Simulation summary

We ran PW91 on niobium phosphide (NbP4) [#123] and found that its unit cell volume is 84.25 Å³ and its number of formula units Z is 1.

When δ-WN [#187] is calculated with DFT-PBEsol, the unit cell volume (2 atoms) is 20.28 Å³.

When tin germanide (SnGe3) [#156] is calculated with MACE-MPA-0 (machine-learned potential), the unit cell volume is 105.2 Å³ and the number of formula units Z is 1.

When PbSb2O6 [P-31m] is calculated with DFT-HSE06, the conventional cell volume (9 atoms) is 132.8 Å³.

We ran DFT-PBEsol on Ba2 Hf2 Se3 Te3 [#187] and found that its unit cell volume is 311.5 Å³ and its number of formula units Z is 1.

When cesium mercury zinc fluoride (Cs2HgZnF6) [#166] is calculated with DFT-r2SCAN, the unit cell volume (hexagonal axes) is 1083 Å³, the number of atoms in the cell is 60 and the volume per atom is 18.05 Å³.

When NiFe [Pm-3m] is calculated with SevenNet-l3i5 (machine-learned potential), the volume of the unit cell (2 atoms) is 22.56 Å³ and the volume per atom is 11.28 Å³.

We ran r²SCAN+rVV10 on intermetallic Fr2NaBi [#194] and found that its cell volume V (8 atoms) is 392.2 Å³ and its volume per atom is 49.03 Å³.